First-principles data

formula, symmetry, theory, result
KCu4As2, "R-3m, rhombohedral", r²SCAN, "volume of the conventional unit cell (hexagonal axes, 21 atoms) 374.4 Å³"
Cs2PdO2, Cmc21, r2SCAN0, volume of the conventional unit cell (20 atoms) 408.2 Å³
WMoS2Se2, "P-6m2, hexagonal", r2SCAN+rVV10, volume of the conventional unit cell 116.0 Å³; number of formula units Z 1; volume per atom 19.33 Å³
Na3Ag2, "P4/mmm, tetragonal", LDA, volume of the conventional unit cell (10 atoms) 222.0 Å³